{"compound": "PdAg2Cs2Br6", "space_group": "C2/m", "method": "r2SCAN+rVV10", "energy above the convex hull [meV atom⁻¹]": 22, "atomisation energy per atom [eV per atom]": 2.96, "density [g/cm3]": 5.07}
{"compound": "LaLi2NaBr6", "space_group": "R3", "method": "r2SCAN+rVV10", "energy above the convex hull [meV atom⁻¹]": 53, "atomisation energy per atom [eV per atom]": 3.67, "density [g/cm3]": 3.88}
{"compound": "PdPbCs2F6", "space_group": "Fm-3m", "method": "r²SCAN", "energy above the convex hull [meV atom⁻¹]": 20, "atomisation energy per atom [eV per atom]": 3.77, "density [g/cm3]": 5.92, "formation energy per atom including spin-orbit coupling [eV per atom]": -2.381}
{"compound": "Pu2CdK3O9", "space_group": "Cm", "method": "r2SCAN+U", "energy above the convex hull [meV atom⁻¹]": 59, "density [g/cm3]": 6.30}
{"compound": "AlBiBa2O6", "space_group": "R-3m", "method": "r²SCAN", "energy above the convex hull [meV atom⁻¹]": 54, "atomisation energy per atom [eV per atom]": 5.12, "density [g/cm3]": 7.08, "formation energy per atom including spin-orbit coupling [eV per atom]": -2.375}
{"compound": "(NH4)2MoF6", "space_group": "P-3m1", "method": "r2SCAN+U+rVV10", "energy above the convex hull [meV atom⁻¹]": 0.0, "density [g/cm3]": 2.87}
{"compound": "Gd2NaF7", "space_group": "R-3m", "method": "r²SCAN", "energy above the convex hull [meV atom⁻¹]": 78, "atomisation energy per atom [eV per atom]": 5.59, "density [g/cm3]": 5.31}
{"compound": "AgAcSeS", "space_group": "R-3m", "method": "r2SCAN+rVV10", "energy above the convex hull [meV atom⁻¹]": 64, "atomisation energy per atom [eV per atom]": 4.76, "density [g/cm3]": 6.86, "formation energy per atom including spin-orbit coupling [eV per atom]": -1.558}
{"compound": "PdFeLi4O6", "space_group": "C2", "method": "r2SCAN+U", "energy above the convex hull [meV atom⁻¹]": 15, "density [g/cm3]": 4.51}
{"compound": "Sc2InIO8", "space_group": "Cmmm", "method": "r²SCAN", "energy above the convex hull [meV atom⁻¹]": 0.0, "atomisation energy per atom [eV per atom]": 4.98, "density [g/cm3]": 5.25, "formation energy per atom including spin-orbit coupling [eV per atom]": -2.105}
{"compound": "Be(NO3)2·4H2O", "space_group": "I-42d", "method": "r2SCAN+rVV10", "energy above the convex hull [meV atom⁻¹]": 0.0, "atomisation energy per atom [eV per atom]": 3.91, "density [g/cm3]": 1.70, "measured": "density 1.59 g/cm³ (single crystal, measured density)"}
{"compound": "AgGaS2", "space_group": "Pmn21", "method": "r²SCAN", "energy above the convex hull [meV atom⁻¹]": 109, "atomisation energy per atom [eV per atom]": 3.43, "density [g/cm3]": 4.60, "measured": "AgGaS2 (I-42d): density 4.58 g/cm³"}